{"formula": "orthorhombic Al2YLa3", "sg": "#26", "xc": "r2SCAN", "reflectance (450 nm) [%]": 59, "reflectance (550 nm) [%]": 59, "reflectance (633 nm) [%]": 61, "reflectance (650 nm) [%]": 61}